{"compound": "NiPt₂", "space_group": "#139", "method": "PBEsol+DMFT", "electronic heat capacity coefficient γ [mJ/(mol K²)]": 18.357}
{"compound": "BaPdSi₃", "space_group": "#107", "method": "r²SCAN", "isochoric heat capacity (50 K) [J/(mol K)]": 31.5, "isochoric heat capacity (100 K) [J/(mol K)]": 72.5, "isochoric heat capacity (200 K) [J/(mol K)]": 106.0, "isochoric heat capacity (298 K) [J/(mol K)]": 115.5, "isochoric heat capacity (600 K) [J/(mol K)]": 122.5, "isochoric heat capacity (1000 K) [J/(mol K)]": 124.0}